Formula	System	Method	Remark	Result
amorphous Si3N4	Pt on Si's site, mean over sites	HSE06	this method failed its lab check in oxides; a learned potential made the glass	defect U_eff, charge state -1 0.47 eV; defect U_eff, charge state -2 1.47 eV
amorphous Y<sub>40</sub>O<sub>60</sub>	S replacing O (S<sub>O</sub>), avg. over sites	HSE06	this method failed its lab check; a learned potential made the glass; only 1 of 5 sites gave a value	defect U_eff, charge state 0 3.68 eV
amorphous MgAl2O4	W on Al's site, mean over sites	HSE06	this method failed its lab check; a learned potential made the glass	defect U_eff, charge state +2 1.02 eV; defect U_eff, charge state +1 0.95 eV; defect U_eff, charge state 0 0.91 eV
amorphous Zr<sub>33.33</sub>O<sub>66.67</sub>	Rh replacing Zr (Rh<sub>Zr</sub>), avg. over sites	HSE06	this method failed its lab check; a learned potential made the glass	defect U_eff, charge state 0 0.78 eV; defect U_eff, charge state -1 1.46 eV; defect U_eff, charge state -2 0.67 eV
amorphous Si<sub>40</sub>N<sub>40</sub>O<sub>20</sub>	C interstitial (C<sub>i</sub>), avg. over sites	HSE06	this method failed its lab check in oxides; a learned potential made the glass	defect U_eff, charge state +1 -0.58 eV; defect U_eff, charge state 0 2.01 eV; defect U_eff, charge state -1 0.34 eV
amorphous Si<sub>33.33</sub>O<sub>66.67</sub>	N interstitial (N<sub>i</sub>), avg. over sites	HSE06	this method failed its lab check; a learned potential made the glass; HSE06 spreads holes too much in silica	defect U_eff, charge state 0 2.56 eV; defect U_eff, charge state -1 1.17 eV
amorphous HfO2	Si on Hf's site, mean over sites	HSE06	this method failed its lab check; a learned potential made the glass; only 2 of 6 sites gave a value	defect U_eff, charge state -1 -0.74 eV
amorphous AlN	Sn on Al's site, mean over sites	HSE06	this method failed its lab check in oxides; a learned potential made the glass	defect U_eff, charge state 0 -0.37 eV
amorphous Ge<sub>33.33</sub>O<sub>66.67</sub>	N interstitial (N<sub>i</sub>), avg. over sites	HSE06	this method failed its lab check; a learned potential made the glass	defect U_eff, charge state 0 1.49 eV; defect U_eff, charge state -1 1.57 eV
amorphous Hf<sub>18.18</sub>Si<sub>18.18</sub>O<sub>45.45</sub>N<sub>18.18</sub>	Mo replacing Hf (Mo<sub>Hf</sub>), avg. over sites	HSE06	this method failed its lab check in oxides; a learned potential made the glass	defect U_eff, charge state +1 0.80 eV; defect U_eff, charge state 0 1.02 eV